Computed values

## orthorhombic LiInSe2, interstitial In
r2SCAN+rVV10 with HSE06 band edges results
unpaired electrons (charge +3): 0.00
unpaired electrons (charge +2): 1
unpaired electrons (charge +1): 0.00
unpaired electrons (charge -1): 0.00

## olivine-type Mg2GeSe4, Al on the Ge site
r2SCAN with HSE06 band edges results
remark: further charges may be stable
unpaired electrons (charge 0): 1
unpaired electrons (charge -1): 0.00

## InAlN2 (Pna2_1, No. 33), In-site vacancy
r2SCAN with HSE06 band edges results
unpaired electrons (charge +3): 0.00
unpaired electrons (charge +1): 0.00
unpaired electrons (charge 0): 3
unpaired electrons (charge -1): 2
unpaired electrons (charge -2): 1
unpaired electrons (charge -3): 0.00

## Ba2GaGeN (P2_1/m, No. 11), vanadium on the Ga site
r2SCAN+rVV10 with HSE06 band edges results
remark: further charges may be stable
unpaired electrons (charge +1): 1

## Mg4Sb2O9 (P-3c1), Al on Mg's site, site 4d at 1/3 2/3 0.02
r2SCAN with HSE06 band edges results
remark: further charges may be stable
unpaired electrons (charge +1): 0.00
unpaired electrons (charge 0): 1

## C8H14ClGaN6S2 (P-1, No. 2), O on the Cl site
r2SCAN+rVV10 with HSE06 band edges results
unpaired electrons (charge 0): 1
unpaired electrons (charge -1): 0.00

## Ga7AlSb8 (F-43m, No. 216), Sb-site vacancy, atomic position 16e: 0.37, 0.37, 0.37
r2SCAN+rVV10 with HSE06 band edges results
remark: further charges may be stable
unpaired electrons (charge +1): 0.00
unpaired electrons (charge -2): 1
unpaired electrons (charge -3): 0.00

## half-Heusler YPtSb, O on the Sb site
r2SCAN with HSE06 band edges results
unpaired electrons (charge 0): 1
unpaired electrons (charge -1): 0.00

## scheelite-type ScVO4 (I4_1/a, No. 88), Zr on the Sc site
r2SCAN with HSE06 band edges results
remark: further charges may be stable
unpaired electrons (charge +1): 0.00
unpaired electrons (charge 0): 1

## La3YO6 (R-3, No. 148), Zr on the La site
r2SCAN with HSE06 band edges results
unpaired electrons (charge +1): 0.00
unpaired electrons (charge 0): 1
unpaired electrons (charge -1): 0.00

## C6H4Ag2N8 (Pna2_1, No. 33), N-site vacancy, Wyck. 4a, frac. coords. 0.15 0.28 0.47
r2SCAN+rVV10 with HSE06 band edges results
remark: further charges may be stable; Its formation energy is below zero at every Fermi level, so either the crystal takes up this defect in bulk, or a competing phase that would limit it isn't listed
unpaired electrons (charge +1): 0.00
unpaired electrons (charge 0): 1

## 2H-MoTe2 (P63/mmc), interstitial H
r2SCAN+rVV10 with HSE06 band edges results
unpaired electrons (charge +1): 0.00
unpaired electrons (charge 0): 1